Q: What does DFT (r2SCAN) give for tetragonal Y12ZrIn3 (P4/mmm) (remark: metallic, and in good metals electrons carry most of the heat)?
A: The bulk modulus divided by modulus of rigidity is 1.66, the P-wave velocity V_P is 4.04 km s⁻¹, the v_t is 2.34 km s⁻¹, the average acoustic velocity is 2.59 km s⁻¹, the Debye temperature is 250 K and the minimum lattice thermal conductivity κ_min is 0.51 W/(m·K).

Q: What does r2SCAN+rVV10 give for KAg2SbS4 (I-42m)?
A: The K-site V_zz is 0.38 ×10²¹ V/m², the asymmetry parameter of the electric field gradient at K is 0.00, the magnitude of the K quadrupole coupling constant is 0.549 MHz, the position of the highest-frequency peak in the potassium NQR spectrum is 0.275 MHz, the Ag-site V_zz is 10.3 ×10²¹ V/m² and the asymmetry parameter of the electric field gradient at Ag is 0.00.

Task: estimate the DFT (r2SCAN) result for the O(1s) photoemission peak of rhombohedral Ba2PtInO6 (R-3m) (reference: IrO2, in space group 136).
Answer: binding energy with respect to E_F 527.78 eV, core-level binding energy shift -2.22 eV, initial-state core-level shift -2.44 eV and final-state part of the XPS binding energy shift 0.23 eV

Task: estimate the hybrid DFT (HSE06) result for orthorhombic BaMg2Ti2O7 (Imm2).
Answer: optical dielectric constant 4.30, refractive index 2.07, birefringence 0.102, reflectance in the transparent region below the gap 0.122 and α_e 17.2 Å³ per formula unit

Q: What does r2SCAN+rVV10 give for monoclinic KHfPS5 (C2/m)?
A: The convex hull distance ΔE_hull is 0.0 meV/atom, the atomization energy per atom is 4.50 eV per atom, the density ρ is 3.31 g/cm³ and the SOC-corrected formation energy is -1.186 eV per atom.

Task: estimate the DFT (r2SCAN) result for monoclinic Sc6Pt5Sn (P2/m).
Answer: total DOS at the Fermi energy calculated with SOC 0.52 per eV per atom

Task: estimate the WC result for Lu substituting for W in tetragonal WO3 (P4/ncc) (1 in 8).
Answer: total magnetization of the cell 3 μ_B and highest spin magnetic moment among all atomic sites 1.113 μ_B

Task: estimate the DFT (r2SCAN) result for orthorhombic Mn3Fe (Amm2).
Answer: Fe-site V_zz 4.19 ×10²¹ V/m² and asymmetry parameter of the electric field gradient at Fe 0.49

Q: What does HISS give for CuRh3 (I4/mmm)?
A: The softest optical mode frequency at q = 0 (negative if unstable) is 174.3 cm^-1.

Task: estimate the r2SCAN+rVV10 result for rhombohedral KInH (R-3m).
Answer: magnitude of the In quadrupole coupling constant 175 MHz, position of the highest-frequency peak in the indium NQR spectrum 29.1 MHz, H-site V_zz 0.52 ×10²¹ V/m², asymmetry parameter of the electric field gradient at H 0.00, magnitude of the H quadrupole coupling constant 0.036 MHz and position of the highest-frequency peak in the hydrogen NQR spectrum 0.027 MHz

Q: What does r2SCAN + spin-orbit coupling give for holes in triclinic CrW3O12 (P1)?
A: The thermopower at room temperature for a doping level of 1e+18 cm⁻³ is 710 uV/K, the thermopower at room temperature for a doping level of 1e+19 cm⁻³ is 512 uV/K, the thermopower at room temperature for a doping level of 1e+20 cm⁻³ is 319 uV/K and the thermopower at room temperature for a doping level of 1e+21 cm⁻³ is 158 uV/K.

Q: What does hybrid DFT (HSE06) give for F-43m CdSe(110) on F-43m AlSb(110)?
A: The valence-band offset (film minus the substrate) is -1.24 eV.

Task: estimate the DFT (r2SCAN) result for half-Heusler LiAlGe (at a temperature of 300 K).
Answer: lattice thermal conductivity 18 W/(m·K), lattice thermal conductivity without isotope scattering 19 W/(m·K), lattice thermal conductivity of a polycrystal with 100 nm grains 8.9 W/(m·K), lattice contribution to the thermal diffusivity 8.9 mm²/s, heat capacity at constant volume (C_v) 2.04 MJ/(m³ K) and heat-capacity-weighted anharmonic linewidth (% of frequency) 0.87

Task: estimate the r2SCAN+rVV10 result for monoclinic ZrNbSe4 (C2/m).
Answer: magnitude of the Nb quadrupole coupling constant 46.3 MHz and position of the highest-frequency peak in the niobium NQR spectrum 7.61 MHz

Q: What does hybrid DFT (HSE06) give for monoclinic BaAgAuGeSe4 (C2)?
A: The optical dielectric constant is 6.83, the refractive index is 2.61, the birefringence is 0.271, the reflectance in the transparent region below the gap is 0.199 and the α_e is 34.0 Å³ per formula unit.

Task: estimate the DFT (r2SCAN) result for a two-dimensional (2D) nanosheet of hexagonal TaTe2 (P-6m2) (2 layers thick).
Answer: near-Fermi-level density of states (DOS, window half-width ≈ 0.2 eV) 0.855 states/eV per atom

Q: What does r2SCAN+rVV10 with HSE06 band edges give for P42/mnm TiO2(100) on I4/mmm Sr4P2O(001), fit 3?
A: The valence-band offset (film minus the substrate) is -2.66 eV and the conduction-band offset (film minus the substrate) is -1.19 eV.

Q: What does DFT (r2SCAN) give for hexagonal Zr5Sb3S (P63/mcm)?
A: The resistivity–mean free path product along the worst axis is 32.3 ×10⁻¹⁶ Ω m².

Q: What does DFT (r2SCAN) give for orthorhombic Ca2PtSi3 (Fmmm)?
A: The resistivity–mean free path product along the worst axis is 49.9 ×10⁻¹⁶ Ω m².

Task: estimate the DFT (r2SCAN) result for the (0 1 0) face of orthorhombic Cd2ZnO3 (Imm2) (Cd termination above O).
Answer: height of occupied surface states above the valence-band maximum (VBM) 0.19 eV and direction-averaged surface stress (tensile positive) -0.3 N/m

Task: estimate the PBE0 result for Mg on Zr's site next to Ti on Zr's site in monoclinic ZrO2 (P21/c) (remark: the host may rearrange around Mg_Zr–Ti_Zr(+1); the host may rearrange around Mg_Zr(+1)).
Answer: binding energy E_b for Mg_{Zr} (q = +1) + Ti_{Zr} (q = 0) -> (Mg_{Zr}-Ti_{Zr}) (q = +1) (energy cost of separating the pair) -0.09 eV

Task: estimate the r2SCAN shifted to the HSE06 gap result for KErO2 (R-3m) (remark: 4f levels left out).
Answer: direct absorption onset at α = 1 μm⁻¹ 5.72 eV, calculated excess of the optical onset over the energy gap 0.08 eV, direct absorption onset at α = 10 μm⁻¹ 5.88 eV, direct-transition absorption coefficient α(589 nm) 0.00 per μm and ideal solar conversion efficiency of a 0.5 micron thick PV cell without phonon-assisted absorption 0.0 %

Q: What does HSE06 + spin-orbit coupling give for holes in monoclinic Al2Ge2O7 (P21/c)?
A: The thermopower at 900 K for a doping level of 1e+18 cm⁻³ is 856 uV/K, the thermopower at 900 K for a doping level of 1e+19 cm⁻³ is 657 uV/K, the thermopower at 900 K for a doping level of 1e+20 cm⁻³ is 459 uV/K and the thermopower at 900 K for a doping level of 1e+21 cm⁻³ is 261 uV/K.

Task: estimate the an optimally tuned hybrid (PBE-based) result for monoclinic Na2TeO3 (P21/c).
Answer: tuned short-range Hartree–Fock exchange fraction 28.0 % and second central moment of the Wannier function used in the tuning procedure 0.95 Å²

Q: What does DFT (r2SCAN) give for VAu3 (P4/nmm)?
A: The second-order elastic constant C11 is 139 GPa, the second-order elastic constant C12 is 126 GPa, the second-order elastic constant C13 is 121 GPa, the second-order elastic constant C33 is 204 GPa, the second-order elastic constant C44 is 52.2 GPa and the second-order elastic constant C66 is 84.1 GPa.

Q: What does hybrid DFT (HSE06) give for monoclinic RbTl2F8 (C2/m)?
A: The calculated energy band gap is 3.03 eV.

Task: estimate the DFT (r2SCAN) result for Bi3O2F5 (Pnma).
Answer: occupation n_6s per Bi atom 1.8, occupied Bi 6s band center relative to the valence band maximum -7.59 eV, occupation n_6p per Bi atom 1.1, occupied Bi 6p band center relative to the valence band maximum -3.67 eV, occupation n_2p per O atom 5.0 and occupied O 2p band center relative to the valence band maximum -2.03 eV

Q: What does r2SCAN+U give for monoclinic K3Ti8O17 (Cm)?
A: The net magnetic moment μ is 0.04 μB/atom.

Q: What does DFT (r2SCAN) give for tetragonal Y2PdPt3Al4 (P-4m2)?
A: The CIE 1976 lightness is 81, the a* is 2, the b* coordinate in CIELAB colour space is 8 and the C* value in CIELAB color space is 9.

Q: What does DFT (r2SCAN) give for monoclinic Co3CuNi4 (Cm) ((001)-plane biaxial strain: -1.5%)?
A: The atomic volume is 10.5 Å³ per atom.

Q: What does DFT (PBEsol) give for orthorhombic In4SiS3 (Fmmm)?
A: The atomic volume is 21.3 Å³ per atom.

Task: estimate the r2SCAN+rVV10 shifted to the HSE06 gap result for trigonal Ac2TeS2 (P-3m1).
Answer: refractive index at 589 nm (E ⊥ c) 2.56 and refractive index along the c axis at 589 nm 2.54